Simulation summary

monoclinic Cd3Zn5S5Se3 (Cm) by Stillinger-Weber (force field) → volume of the conventional unit cell 727.0 Å³, number of formula units Z 2
MgTiAu4 (P4/mmm) by SevenNet-l3i5 (machine-learned potential) → volume of the conventional unit cell (Z = 1) 107.2 Å³
tetragonal ordered Cs0.5Rb0.5AgSe (P4mm) by OFR2 → volume of the conventional unit cell 171.0 Å³, number of atoms in the cell 6
orthorhombic Ba2YInSe5 (Cmc2_1) by r²SCAN+rVV10 → volume of the conventional unit cell (36 atoms) 1073 Å³, volume per atom 29.81 Å³
CrAsO4 (P21/c) by PBE+U → volume of the conventional unit cell 119.2 Å³, number of atoms in the cell 12
rhombohedral Sr2AgO2Br (R-3m) by PBEsol → volume of the conventional unit cell (hexagonal axes) 405.7 Å³, number of atoms in the cell 18
orthorhombic Cs4Au2BiSb (Amm2) by PBEsol → volume of the conventional unit cell (16 atoms) 660.3 Å³
monoclinic ordered KGa0.5Al0.5O2 (P2/m) by PBEsol → volume of the conventional unit cell (8 atoms) 92.75 Å³
cubic YScF6 (Fm-3m) by PBE0 → volume of the conventional unit cell (32 atoms) 589.4 Å³, volume per atom 18.42 Å³
tetragonal PbRu2SnO6 (P4/mmm) by MACE-MPA-0 (machine-learned potential) → volume of the conventional unit cell (Z = 1) 127.7 Å³
tetragonal Mg3Co2H12 (P-4m2) by r²SCAN → volume of the conventional unit cell (Z = 1) 126.7 Å³
tetragonal Ba2O(O2) (I4_1/amd) by r²SCAN → volume of the conventional unit cell 743.2 Å³, number of atoms in the cell 40
monoclinic BaZnBe2F8 (C2/m) by r²SCAN → volume of the conventional unit cell 323.3 Å³, number of formula units Z 2, volume per atom 13.47 Å³
triclinic InVO4 (P-1) by r²SCAN → volume of the conventional unit cell 136.1 Å³, number of atoms in the cell 12
CaB2SnO6 (R-3c) by HSE06 → volume of the conventional unit cell (hexagonal axes) 667.4 Å³, number of atoms in the cell 60
tetragonal W7Rh2Al (P4/mmm) by r²SCAN → volume of the conventional unit cell 153.1 Å³, number of atoms in the cell 10
tetragonal CsHg2Cl5 (I4/mcm) by r²SCAN+rVV10 → volume of the conventional unit cell 1028 Å³, number of atoms in the cell 32
tetragonal IrPt3Si2 (P-4m2) by r²SCAN → volume of the conventional unit cell 90.84 Å³, number of formula units Z 1
white tin (Sn) by MACE-MPA-0 (machine-learned potential) → volume of the conventional unit cell (4 atoms) 113.8 Å³
orthorhombic ordered Mg0.25Cd0.75S0.75Se0.25 (Pmmm) by PET-MAD-S 1.6 (machine-learned potential) → volume of the conventional unit cell (8 atoms) 162.6 Å³
monoclinic Ca2Bi2O5 (P2_1/m) by HSEsol → volume of the conventional unit cell (18 atoms) 298.1 Å³
TiSe3 (Cmcm) by rev-vdW-DF2 → volume of the conventional unit cell (16 atoms) 344.3 Å³
rhombohedral CdHgS2 (R3m) by PET-OMAD-S (machine-learned potential) → volume of the conventional unit cell (hexagonal axes) 300.2 Å³, number of formula units Z 3
trigonal WSeTe (P-3m1) by PBE+D3(BJ) → volume of the conventional unit cell (6 atoms) 132.0 Å³
Fe2Co5Ni5 (C2/m) by PET-OMat-S (machine-learned potential) → volume of the conventional unit cell (Z = 2) 262.9 Å³
tetragonal TiMnIr8 (P4/m) by PET-OMat-S (machine-learned potential) → volume of the conventional unit cell 144.1 Å³, number of atoms in the cell 10
orthorhombic BiH3 (Ama2) by CHGNet 0.3.0+D3(BJ) (machine-learned potential) (remark: doubtful: it relaxed to a cell whose proportions differ from the given one's by over 8%) → volume of the conventional unit cell 199.8 Å³, number of formula units Z 4, volume per atom 12.48 Å³
hexagonal TiVInC (P-6m2) by BLYP → volume of the conventional unit cell 120.2 Å³, number of atoms in the cell 8
hexagonal Yb4OCl6 (P6_3mc) by r²SCAN → volume of the conventional unit cell 483.8 Å³, number of atoms in the cell 22
Sc2W (I4/mmm) by r²SCAN → volume of the conventional unit cell (6 atoms) 127.1 Å³
orthorhombic Sc4GeTe3 (Cmmm) by r²SCAN → volume of the conventional unit cell (16 atoms) 391.7 Å³
Ba4In2Te2Se5 (P4/mbm) by r²SCAN → volume of the conventional unit cell (26 atoms) 862.4 Å³